Computed values

Task: estimate the r²SCAN+rVV10 with HSE06 band edges result for F replacing S in BaS₃ [P4̄2₁m] (4e site (0.18, 0.68, 0.48)).
Answer: zero-phonon line for electron capture in charge state 0 1.60 eV, Franck–Condon shift for electron capture at charge 0 0.46 eV, mean phonon energy ħω for electron capture at q = 0 34 meV, S (Huang–Rhys, lower bound) for e⁻ capture at q = 0 13.6, classical barrier for nonradiative electron capture in the 0 charge state 0.70 eV and free-to-bound emission peak (radiative electron capture, initial q = 0) 1.14 eV

Task: estimate the r²SCAN with HSE06 band edges result for O replacing As in RhSbAs [P2₁/c] (remark: further charges may be stable).
Answer: no-phonon line energy for hole trapping by the defect in charge state -1 0.38 eV, dFC (hole capture, initial charge state -1) 0.17 eV, average phonon energy for hole capture in charge state -1 14 meV, lower limit of the Huang-Rhys parameter for hole capture at q = -1 12.2 and classical energy barrier for hole capture by multiphonon emission at charge -1 0.06 eV